Computed values

| Crystal | Space group | Functional | Volume [Å³ per atom] |
|---|---|---|---|
| NbV2B4 | Immm | DFT (r2SCAN) | 9.1 |